With r2SCAN, we obtain for the (110) face of WTc$_{2}$Si in Fm$\bar{3}$m a work function of 4.7 eV.

Calculations on BaPtZn$_{2}$P in I4mm with r2SCAN yield an electrons per atom (filled shells, P 3p) of 4.5 and a band centre from the Fermi level (filled shells, P 3p) of -3.16 eV.

Calculations on N$_{In}$ in InGa$_{3}$N$_{4}$ in Cm with r²SCAN with HSE06 band edges yield an emission width at 300 K (hole capture at charge 0) of 0.39 eV.

With r2SCAN, we obtain for Au$_{7}$GaSn$_{2}$Sb$_{2}$ in I4/mmm a unscreened plasma energy of free electrons of 6.34 eV, a least unscreened plasma energy over polarisations of 3.58 eV, a lowest plasmon of 9.55 eV, a plasmonic quality −ε1/ε2 at 633 nm of 0.78, a sunlight absorbed by an opaque piece of 25 % and a daylight through a 10 nm film of 25 %.

Calculations on CoRu$_{2}$Ir$_{3}$ in P2$_{1}$/m with r2SCAN yield an electrons per atom (filled shells, Co 3d) of 7.7, a band centre from the Fermi level (filled shells, Co 3d) of -2.47 eV, an electrons per atom (filled shells, Ru 4d) of 7.2, a band centre from the Fermi level (filled shells, Ru 4d) of -3.35 eV, an electrons per atom (filled shells, Ir 5d) of 7.8 and a band centre from the Fermi level (filled shells, Ir 5d) of -3.86 eV.

With r²SCAN+SOC, we obtain for the (001) surface of Rh2AsSb in P21/c (5.8 Å film) a work function of 4.8 eV.

With r²SCAN+rVV10, we obtain for β-TcCl$_{3}$ a Curie Weiss temperature of 489 K.

With r²SCAN + spin-orbit coupling, we obtain for SrPdPt$_{2}$O$_{6}$ in Cmmm (remark: The undoped crystal's own electrons and holes change the coefficient by 10 μV/K or more up to 10¹⁸ per cm³ at 300 K, up to 10²⁰ at 600 K and up to 10²⁰ at 900 K, and the second set's often at heavier doping and lower temperature too. Those values hang on the gap, and on giving electrons and holes the same relaxation time. r2SCAN usually makes a gap too narrow. HSE06 gives these bands a gap of 1.67 eV) a undoped Seebeck coefficient (300 K) of 75 μV/K, a undoped Seebeck coefficient (600 K) of 38 μV/K and a undoped Seebeck coefficient (900 K) of 14 μV/K.

With r²SCAN+rVV10, we obtain for WS$_{2}$ in P$\bar{6}$m2 an electron effective mass of 0.61 electron masses.

Calculations on Lu in P63/mmc (-1.5% uniaxial strain along [11-20]) with HSE06 yield a lowest optical phonon at the zone centre (negative if imaginary) of 63.26 cm⁻¹.

With HSE06, we obtain for Pd$_{Ni}$ (next to 4 Co and 4 Ni) in Y$_{2}$Co$_{5}$Ni$_{5}$ in Pmmm (1 of 10 replaced) (remark: doubtful: the cells may be in different spin or electronic states, so their differences needn't come from the stated change) a density of states within about 0.4 eV of the Fermi level of 0.332 states/eV per atom, a spin polarisation near the Fermi level of -23.37 %, a net spin moment of the cell of 21.88 μB and a largest spin moment on one atom of 2.167 μB.

Calculations on Sr$_{3}$CuNb$_{2}$O$_{9}$ in C2/m with r2SCAN yield a calculated band gap of 1.4 eV.

With r2SCAN, we obtain for Rb$_{2}$MgPu$_{3}$O$_{12}$ in R$\bar{3}$m an electron mass (in the ab plane) of 17 m_e.

Calculations on AlSi$_{6}$As in P3m1 with r2SCAN yield a formation energy of -0.1 eV per atom.

Calculations on TiV3O8 in Cc with r²SCAN+U and HSE06 yield a strongest infrared line of 515 cm-1, a strongest infrared line's intensity of 4377 km/mol, a total infrared intensity of 19074 km/mol and a highest polar longitudinal frequency of 984 cm-1.

With r²SCAN+rVV10, we obtain for Tl2CdSnTe4 in I-42m a shear modulus of 14.8 GPa, a Young's modulus of 37.5 GPa, a Poisson ratio of 0.27, a density of 7.31 g/cm³, a hydrostatic bulk modulus of 26.3 GPa and a universal anisotropy index of 0.20.

With r2SCAN, we obtain for Pr2PuN4 in Pbam, No. 55 a hole mass (along c) of 3.6 m_e.

With r²SCAN+rVV10, we obtain for VTe$_{2}$ in R3m a resistivity times mean free path along worst axis of 478 ×10⁻¹⁶ Ω m².

Calculations on Mg2B2O5 in P-1 (at 600 K) with r2SCAN yield a lattice thermal conductivity of 5.5 W/(m K), an isotopically pure lattice thermal conductivity of 5.7 W/(m K), a lattice thermal conductivity in 100 nm grains of 4.6 W/(m K), a lattice thermal diffusivity of 1.5 mm²/s, an isochoric heat capacity of 3.64 MJ/(m³ K) and a heat capacity weighted anharmonic linewidth percent of frequency of 3.0.

Calculations on MgNiF$_{4}$ in I4$_{1}$md (at a temperature of 300 K) with r²SCAN+U yield a lattice thermal conductivity (a) of 12 W/(m K), a lattice thermal conductivity (b) of 12 W/(m K) and a lattice thermal conductivity (c) of 17 W/(m K).

Calculations on RbKAgTiOF5 in Imm2 with HSE06 yield a calculated smallest direct gap of 4.682 eV.

With r²SCAN+rVV10 shifted to the HSE06 gap, we obtain for Na3CuCl6 in R-3m a refractive index at 589 nm (across c) of 1.72 and a refractive index at 589 nm (along c) of 1.90.

With r²SCAN+D4, we obtain for KY(TeO$_{3}$)$_{2}$ in Pnma a calculated band gap of 3.4 eV.

Calculations on spinel TiS$_{2}$ with HSE06 yield a calculated least direct gap of 0.25 eV, a calculated band gap with spin-orbit coupling of 0.21 eV and a calculated least direct gap with spin-orbit coupling of 0.21 eV. Experiment gives TiS2 (CdI2 type, P-3m1) a band gap of 0.3 eV (single crystal).